Task: estimate the r2SCAN result for LiAlB2O5 [C2/c] (at 300 K).
Answer: C_V 2.14 MJ/(m³ K)